Computed values

formula	space group	case	method	mean electron mass [m_e]
AcBiOS2	C2/m	-	r²SCAN	0.43
Ca2AsBr	R-3m	-	WC	0.43
cubic lithium bismuthide	-	-	PBE	0.34
Al1 Ca1 H1 Si1	P3m1	on the lattice of SrAlSiH	GLLB-SC	0.33